DFT results

| Compound | Space group | Method | Result |
|---|---|---|---|
| MnPd6Ni5 | P4/mmm | GGA-PBE | cell volume V 162.5 Å³; number of atoms in the cell 12 |
| intermetallic Zr₃Rh₂Cu | P4/mmm | SevenNet-0 (machine-learned potential) | cell volume V 107.9 Å³; number of formula units Z 1 |
| orthorhombic lithium tetrahydroborate | - | optB86b-vdW | conventional cell volume 202.6 Å³; number of atoms in the cell 24; volume per atom 8.440 Å³ |
| Cs₂ClBr | P4/mmm | SCAN | unit cell volume 149.8 Å³; number of formula units Z 1 |
| Pt₂Ni₃GeSi₃ | Amm2 | GGA-PBEsol | cell volume (Z = 2) 232.5 Å³ |
| ordered ScP₀.₅As₀.₅ | P6₃/mmc | TM | conventional cell volume 156.8 Å³; number of atoms in the cell 8 |
| intermetallic Co₃Mn | Pm-3m | GGA-PBEsol | conventional cell volume 40.56 Å³; number of formula units Z 1 |
| KTl₂PO₄ | Pmn2₁ | r2SCAN+rVV10 | unit cell volume (16 atoms) 300.2 Å³ |
| CaAl2Se2S2 | Cccm | r2SCAN meta-GGA | unit-cell volume 664.7 Å³; number of atoms in the cell 28 |
| MgZn4O5 | Cm | MACE-MPA-0 (machine-learned potential) | cell volume V (20 atoms) 247.5 Å³ |
| intermetallic SrPd₂Ga₂ | P4/nmm | r2SCAN meta-GGA | cell volume V (Z = 2) 199.4 Å³; volume per atom 19.94 Å³ |
| Co₃PtGeSi₃ | Pm | MACE-MPA-0 (machine-learned potential) | volume of the unit cell 103.6 Å³; number of atoms in the cell 8; volume per atom 12.95 Å³ |
| CuCdO₂ (copper cadmium oxide) | P2₁/c | r2SCAN+U | cell volume V 183.8 Å³; number of atoms in the cell 16 |
| CuInCl4 | P2/m | r2SCAN+D4 | conventional cell volume (6 atoms) 138.0 Å³ |
| Ag₂CdSnSSe₃ | Amm2 | r2SCAN meta-GGA | unit cell volume (32 atoms) 872.5 Å³ |
| ScMo2B4P | P-6m2 | r2SCAN meta-GGA | cell volume V (16 atoms) 167.4 Å³ |
| HfRhGe (hafnium rhodium germanide) | P-62m | GGA-PBEsol | unit cell volume (Z = 3) 144.5 Å³ |
| N-phase sodium niobium oxide | - | GGA-PBEsol | cell volume V (hexagonal axes, 30 atoms) 357.6 Å³ |
| intermetallic HfNiCuIn | F-43m | rSCAN | cell volume V (Z = 4) 247.9 Å³ |
| tetragonal SrHfO3 | I4/mcm | rSCAN | unit-cell volume 270.5 Å³; number of atoms in the cell 20 |
| Mg3CdTe4 | P-43m | r2SCAN meta-GGA | conventional cell volume (8 atoms) 272.6 Å³ |
| NiPd₃Ge₄ (nickel palladium germanide) | Pm | r2SCAN meta-GGA | conventional cell volume 123.6 Å³; number of formula units Z 1; volume per atom 15.45 Å³ |
| lithium aluminum telluride | P3m1 | GGA-PBEsol | unit cell volume (4 atoms) 104.0 Å³ |
| NbCoSi | Pnma | GGA-PBE | cell volume V (Z = 4) 161.8 Å³ |
| KAgFeO₂ (potassium silver iron oxide) | Cccm | PBE+U | unit cell volume (40 atoms) 682.8 Å³ |
| intermetallic Sr₂CaCu | P4mm | GGA-PBEsol | unit-cell volume (Z = 1) 139.2 Å³ |
| SrNiS₂ (strontium nickel sulfide) | P4/nmm | r2SCAN meta-GGA | cell volume 162.3 Å³; number of atoms in the cell 8; volume per atom 20.29 Å³ |
| Pt2ThSe4 | I41/a | r2SCAN+rVV10 | cell volume V (28 atoms) 640.4 Å³ |
| CaSnS₂ (calcium tin sulfide) | I4₁/amd | r2SCAN+rVV10 | cell volume V (16 atoms) 379.4 Å³ |
| B2 TiPd | - | PW91 | volume of the conventional unit cell (Z = 1) 31.99 Å³; volume per atom 15.99 Å³ |
| Sr₂CrOsO₆ (strontium chromium osmium oxide) | P4/mcc | r2SCANh | cell volume V (Z = 2) 236.8 Å³ |
| Mg₂ZnHgTe₄ (magnesium zinc mercury telluride) | Pm | r2SCAN meta-GGA | cell volume V 262.3 Å³; number of atoms in the cell 8 |